* tetragonal KHF$_{2}$, under 8 GPa: DFT-PBEsol elastic modulus C$_{33}$ 83.87 GPa, elastic modulus C$_{44}$ 17.43 GPa, Voigt-Reuss-Hill Poisson ratio ν$_{VRH}$ 0.367, polycrystalline longitudinal elastic wave velocity v$_{l}$ 5.718 km/s, polycrystalline shear wave velocity 2.623 km/s, Debye temperature derived from elastic moduli 393.7 K